We ran r2SCAN+rVV10 on a Rh (111) contact to 1L-MoS₂ and found that its energy per unit area to separate the interface into unrelaxed slabs is 1.532 J/m^2, its equilibrium interlayer distance deq is 2.215 Å, its contact work function is 5.268 eV and its sheet-induced vacuum level shift is -0.238 eV.
When monolayer TiS3 on RuAl(110) is calculated with r2SCAN+rVV10 (remark: the sheet didn't stay whole), the energy per unit area to separate the interface into unrelaxed slabs is 3.044 J/m^2, the equilibrium interlayer distance deq is 2.061 Å, the contact work function is 4.835 eV and the sheet-induced vacuum level shift is 0.050 eV.
We ran r2SCAN+rVV10 on a Mo (111) contact to 1L-phosphorene (remark: the sheet didn't stay whole) and found that its energy per unit area to separate the interface into unrelaxed slabs is 5.926 J/m^2, its equilibrium interlayer distance deq is 1.422 Å, its contact work function is 4.126 eV and its sheet-induced vacuum level shift is 0.691 eV.
When a Rh (100) contact to 1L-arsenene is calculated with r2SCAN+rVV10 (remark: the sheet didn't stay whole), the energy per unit area to separate the interface into unrelaxed slabs is 2.72 J/m^2, the equilibrium interlayer distance deq is 2.03 Å, the contact work function is 5.19 eV and the sheet-induced vacuum level shift is -0.548 eV.
When a 1T-TaSe₂ contact to 1L-α-In₂Se₃ (tetrahedral In down) is calculated with r2SCAN+rVV10, the energy per unit area to separate the interface into unrelaxed slabs is 0.246 J/m^2, the equilibrium interlayer distance deq is 3.411 Å, the contact work function is 4.832 eV and the sheet-induced vacuum level shift is 1.288 eV.
We ran r2SCAN+rVV10 on a NiAl (110) contact to 1L-PtSe₂ and found that its energy per unit area to separate the interface into unrelaxed slabs is 1.074 J/m^2, its equilibrium interlayer distance deq is 2.331 Å, its contact work function is 4.901 eV and its sheet-induced vacuum level shift is 0.013 eV.
When a NbSe₂ contact to 1L-WSi₂N₄ is calculated with r2SCAN+rVV10, the energy per unit area to separate the interface into unrelaxed slabs is 0.309 J/m^2, the equilibrium interlayer distance deq is 3.362 Å, the contact work function is 5.788 eV and the sheet-induced vacuum level shift is -0.601 eV.
When a Sb (01-12) contact to 1L-GaTe is calculated with r2SCAN+rVV10, the energy per unit area to separate the interface into unrelaxed slabs is 0.280 J/m^2, the equilibrium interlayer distance deq is 3.591 Å, the contact work function is 4.295 eV and the sheet-induced vacuum level shift is -0.062 eV.